Computed values

V2O5 (vanadia) in P-1, No. 2, under 6 GPa
functional: DFT-HSE06
frequency of the highest optical mode at Γ in the computed cell: 1089 cm-1

Cs3Fr2HBr4 in Cm, No. 8
functional: PET-MAD-S 1.6 (machine-learned potential)
frequency of the highest optical mode at Γ in the computed cell: 399.6 cm-1

TiO2 (titania) in I41/a, No. 88, keeping the NbO2 lattice
functional: PET-OMat-S (machine-learned potential)
frequency of the highest optical mode at Γ in the computed cell: 749.4 cm-1

CoCN2 (cobalt carbodiimide) in P63/mmc, No. 194
functional: PET-OMat-S (machine-learned potential)
frequency of the highest optical mode at Γ in the computed cell: 1937 cm-1

OsK2O2Br2Cl2 in Fmmm, No. 69
functional: DFT (LDA)
frequency of the highest optical mode at Γ in the computed cell: 939.5 cm-1

ZrPdAl in Imma
functional: DFT-r2SCAN
frequency of the highest optical mode at Γ in the computed cell: 436.6 cm-1